(10-1) CaGeO3 surface [C2/c] / HSE06, as a correction to r²SCAN / surface EA (HSE06): 3.46 eV / surface HSE06 ionisation potential (IP): 8.60 eV